When orthorhombic SnAg2Rb2Te4 (Fmm2) is calculated with r2SCAN+rVV10, the conventional cell volume (36 atoms) is 1196 Å³.

When triclinic Ga3MnO6 (P-1) is calculated with DFT (PBE), the conventional cell volume is 223.0 Å³ and the number of atoms in the cell is 20.

When orthorhombic Rh2Ir3Cr (Amm2) is calculated with DFT (PBEsol), the conventional cell volume is 161.4 Å³ and the number of atoms in the cell is 12.

When monoclinic CaSr3Ba2O6 (C2) is calculated with rigid-ion Morse (force field), the conventional cell volume (24 atoms) is 422.9 Å³.

When CdI2-type SnSe2 is calculated with r2SCAN+D3(BJ), the conventional cell volume (3 atoms) is 78.87 Å³.

We ran DFT (r2SCAN) on monoclinic Zn3Hg3S4Te2 (Cm) and found that its conventional cell volume (24 atoms) is 614.5 Å³.

When monoclinic Cr2AsPS8 (Cm) is calculated with rVV10, the conventional cell volume is 502.7 Å³ and the number of formula units Z is 2.

When orthorhombic AlAuY (Pnma) is calculated with DFT (r2SCAN), the conventional cell volume is 248.9 Å³ and the number of atoms in the cell is 12.

We ran PET-OMat-S (machine-learned potential) on Sc4SiS4 (Cc) and found that its conventional cell volume is 707.1 Å³ and its number of atoms in the cell is 36.

We ran DFT (LDA) on trigonal Ga2MoTa3C2 (P3m1) and found that its conventional cell volume is 108.4 Å³ and its number of formula units Z is 1.

We ran Buckingham (force field) on TiO2-II and found that its conventional cell volume is 120.1 Å³, its number of formula units Z is 4 and its volume per atom is 10.01 Å³.

We ran DFT (r2SCAN) on PbY4N3 (P63/mmc) and found that its conventional cell volume is 285.6 Å³, its number of formula units Z is 2 and its volume per atom is 17.85 Å³.

When orthorhombic RhSiSe (Pbca) is calculated with r2SCAN+rVV10, the conventional cell volume (48 atoms) is 811.7 Å³.

We ran PET-OMAD-S (machine-learned potential) on ferroelectric LiNbO3 (R3c) and found that its conventional cell volume (hexagonal axes) is 315.5 Å³ and its number of atoms in the cell is 30.

We ran vdW-DF3-opt1 on monoclinic BSH (P21/m) and found that its conventional cell volume (6 atoms) is 76.88 Å³.

When orthorhombic AlPt2Mn (Cmmm) is calculated with PET-OMat-S (machine-learned potential) (remark: not the ground state), the conventional cell volume (8 atoms) is 118.0 Å³.